Computed values

- AgAu3S2 (R-3m): r2SCAN with spin–orbit coupling undoped conductivity over relaxation time (900 K) 0.00035 ×10¹⁸ per Ω m s
- LaMg4Cu (P-62m): DFT-r2SCAN resistivity times mean free path along worst axis 39.5 ×10⁻¹⁶ Ω m²
- Sr2Ag3Ga (No. 25): DFT-r2SCAN unscreened plasma energy of free electrons 4.31 eV, least unscreened plasma energy over polarisations 4.06 eV, lowest plasmon 8.40 eV, plasmonic quality −ε1/ε2 at 633 nm 1.0, sunlight absorbed by an opaque piece 32 %
- LaTiN2 (No. 129), double counting: fixed, bands: r2scan, kelvin: 600: r2SCAN+DMFT at 600 K with a fixed double counting magnetic ions' share of the states at the poorer edge of the gap by DMFT, taken as 0 if there is no gap or a wide band sets it 0.00 %
- MgCdSn2P4 (No. 82): DFT-HSE06 computed least direct gap 1.67 eV
- LiLaO2 (No. 14), T = 300 K: DFT-r2SCAN median free path (heat carriers) 18 nm, median speed (heat carriers) 2.9 km/s, median lifetime (heat carriers) 6.4 ps
- SrVTeO6 (No. 149): r2SCAN shifted to the HSE06 gap refractive index at 589 nm (across c) 2.02, refractive index at 589 nm (along c) 1.86
- RhCo7 (Fm-3m): DFT-PBEsol bulk modulus 237 GPa
- Sb2B9N9HBr3 (C2): DFT-HSE06 computed band gap 1.44 eV
- LaScMgGe2 (No. 119): DFT-r2SCAN plasma frequency 2.71 eV, rms Fermi velocity 4.78 ×10⁵ m/s, resistivity times mean free path 33.3 ×10⁻¹⁶ Ω m², lowest plasma frequency 2.28 eV, highest plasma frequency 3.42 eV, resistivity times mean free path along best axis 22.3 ×10⁻¹⁶ Ω m²
- TmRuSi (No. 62): DFT-r2SCAN highest mode slope 3.7 cm-1/GPa, highest mode Gruneisen parameter 1.52, least Gruneisen parameter of modes from 50 cm-1 1.2, bulk modulus 148 GPa
- MgAlO(PO4) (P21/c): DFT-r2SCAN mean Bader charge (Mg) 1.78 e, mean Bader charge (Al) 2.58 e, mean Bader charge (P) 3.91 e, mean Bader charge (O) -1.65 e
- SmPtGa (No. 62): DFT-r2SCAN unscreened plasma energy of free electrons 3.81 eV, least unscreened plasma energy over polarisations 3.12 eV, lowest plasmon 14.30 eV, plasmonic quality −ε1/ε2 at 633 nm 0.30, sunlight absorbed by an opaque piece 40 %, daylight through a 10 nm film 35 %
- Ta2MoLi (No. 123): DFT (LDA) volume 15.3 Å³ per atom
- CeGaSe2 (P21/m): r2SCAN shifted to the HSE06 gap refractive index at 589 nm (at 8° from c) 3.13, refractive index at 589 nm (nearly perpendicular to the bc plane) 3.23, refractive index at 589 nm (along b) 3.45
- RbSrSb (No. 62), 121Sb Mössbauer spectroscopy: r2SCAN+rVV10 isomer shift against InSb (Sb) 1.36 mm/s, quadrupole coupling (Sb) -0.97 mm/s, field gradient Vzz (Sb) 2.20 ×10²¹ V/m², field gradient's asymmetry (Sb) 0.13
- ScNb0.75Ta0.25O4 (P2/c), random alloy: DFT-HSE06 gaps to the conduction edge at other points (zone-boundary point k = (0.5, 0, 0)) 5.57 eV
- Sn3As3P (No. 199), temperature: 900, bands: hse06, carriers: holes, doping: 19: phonons at Γ and the response to a field (r2SCAN) static permittivity, as AMSET was given it 16.5, polar phonon's effective energy 26 meV
- Cu5Zn7 (No. 12): DFT-r2SCAN colour CIELAB (L*) 83, colour CIELAB (a*) 8, colour CIELAB (b*) 2, colour CIELAB (C*) 8
- Ge, Fe interstitial (Fe_i): r2SCAN with HSE06 band edges (remark: further charges may be stable) transition level above valence band (+1/0) 0.46 eV, transition level below conduction band (+1/0) 0.31 eV
- TiPd2Cu (No. 139): DFT-r2SCAN shear modulus 76 GPa, Young's modulus 201 GPa
- YScO3 (P63cm), N on O's site, site 4b at 1/3 2/3 0.25, in the growth that favours it most: r2SCAN with HSE06 band edges formation energy with Fermi level in mid gap 1.41 eV
- TaNbNi (P4/nmm): optPBE-vdW volume 15.8 Å³ per atom
- NbRuP (No. 62), isolated Al solute atom: DFT-r2SCAN (remark: it replaces P; with a chemical potential of -2.17 eV for the replaced atom) heat of solution from its element -0.59 eV
- C20H22Cl2N2O6PdS2 (No. 2): r2SCAN+rVV10 mean Bader charge (Cl) -0.58 e
- Ti3MoC3 (Cmcm): DFT-r2SCAN interband ε2 (0.5 eV) 59, interband ε2 (0.75 eV) 44, interband ε2 (1 eV) 31, interband ε2 (1.25 eV) 29, interband ε2 (1.5 eV) 23, interband ε2 (2 eV) 19
- Pt3Te2 (No. 63): rSCAN density of states within about 0.2 eV of the Fermi level 0.523 states/eV per atom
- CsScGeS3 (No. 11): r2SCAN+rVV10 rms displacement at 298 K (Cs, a) 0.135 Å, rms displacement at 298 K (Cs, b) 0.123 Å, rms displacement at 298 K (Cs, c) 0.158 Å, rms displacement at 298 K (Sc, a) 0.110 Å, rms displacement at 298 K (Sc, b) 0.086 Å, rms displacement at 298 K (Sc, c) 0.105 Å
- MnF4 (No. 136): r2SCAN+U+rVV10 mean field temperature 21 K, Curie Weiss temperature -20 K, magnon bandwidth 3.5 meV, fastest magnon speed 1.3 km/s, slowest magnon speed 0.09 km/s; vs experiment: MnF4 (amorphous): Curie-Weiss temperature = -10 K (90 to 295 K, magnetic susceptibility)
- MnGeP2 chalcopyrite: B3LYP computed band gap 2.28 eV
- ScMoO2 (No. 15): r2SCAN+U shear modulus 64.3 GPa, Young's modulus 167 GPa, Poisson ratio 0.30, density 5.14 g/cm³, hydrostatic bulk modulus 137 GPa, universal anisotropy index 1.3
- AuInO2 (No. 166), (01-15) slab, terminated by a half-occupied layer of Au, with O beneath, from the bulk band edges: DFT-r2SCAN surface ionization energy 5.02 eV